With r2SCAN+D3(BJ), we obtain for VPt3S3Se5 [P3m1] a ΔH_f of -0.5 eV/atom.
Calculations on Ba6AsSe2I3 [C2/m] with r2SCAN+rVV10 yield a maximum ρλ over the transport axes of 37.8 ×10⁻¹⁶ Ω m².